First-principles data

Hf3B2Te [P-3m1] | r2SCAN meta-GGA | formation energy: -0.7 eV/atom
Au5In2Sb2 [P-3m1] | DFT (PBEsol) | formation energy: -0.1 eV/atom
CoIr2Te6 [C2/m] | r2SCAN meta-GGA | formation energy: -0.3 eV/atom
NpCl2F2 [P-1] | r2SCAN+rVV10 | formation energy: -3.0 eV/atom